## lead bismuth sulfide PbBi2S4 in No. 166, wavelength: 800, thickness: 800, diameter: 10, bias: 2.8, gap: HSE06, bands: hse06
HSE06, with r²SCAN's spin-orbit correction results
calculated photodiode band gap: 0.75 eV